Pb$_6$UO$_{12}$ (space group R3) / r²SCAN / net moment: 0.00 μB/formula unit
Mn$_2$BiTe (space group P$\bar{6}$m2) / r²SCAN / net moment: 0.00 μB/formula unit
GdBiTe$_3$ (space group R3m) / r²SCAN+rVV10 (remark: the magnetic order is undecided) / net moment: 7.0 μB/formula unit
Ru$_2$CoCu (space group R$\bar{3}$m) / HISS (remark: doubtful; another spin order may be lower) / net moment: 5.24 μB/formula unit